Q: What does r2SCAN give for Zr2Ru5GeSi2 (P4/mbm)?
A: The quadrupole coupling size (Ge) is 33.9 MHz, the highest NQR line (Ge) is 5.66 MHz, the field gradient Vzz (Si) is 0.59 ×10²¹ V/m² and the field gradient's asymmetry (Si) is 0.29.

Q: What does HSE06 give for a random alloy of Sc0.75Y0.25AlO3 (Pnma)?
A: The calculated band gap with spin-orbit coupling is 6.56 eV, the calculated least direct gap is 6.77 eV and the calculated gap bowing is 1.45 eV.

Q: What does r2SCAN+U shifted to the HSE06 gap give for TaTiO4 (#35)?
A: The calculated onset above band gap is 0.05 eV, the onset of direct absorption at 10 per μm is 2.03 eV and the efficiency of an ideal solar cell 0.5 μm thick by direct absorption is 26.1 %.

Task: estimate the r2SCAN result for Zn3Ni2Sc2 (#12).
Answer: states at the Fermi level per eV per atom of its element (Sc 3d) 0.84, states at the Fermi level per eV per atom of its element (Ni 3d) 0.37 and states at the Fermi level per eV per atom of its element (Zn 3d) 0.010

Q: What does r2SCAN+D3(BJ)-ATM give for SrNbNO2 (P4mm) (remark: without LO-TO splitting)?
A: The highest zone-center phonon is 820 cm⁻¹.

Task: estimate the r2SCAN+rVV10 result for U2ScTl3Se6 (#12).
Answer: volume 29 Å³ per atom

Q: What does r2SCAN+rVV10 give for SmK3Br6 (#146)?
A: The volume is 38 Å³ per atom.

Task: estimate the r2SCAN result for Sn3Rh2NiScLa2 (#38).
Answer: unscreened plasma energy of free electrons 2.97 eV, least unscreened plasma energy over polarisations 2.46 eV, lowest plasmon 13.73 eV, sunlight absorbed by an opaque piece 46 %, daylight through a 10 nm film 21 % and width of hyperbolic range 0.00 eV